compound  space group  method  unit cell volume [Å³]  number of atoms in the cell  volume per atom [Å³]
monoclinic Sn3GeTe4  Pm  r²SCAN+rVV10  246.1  8  30.76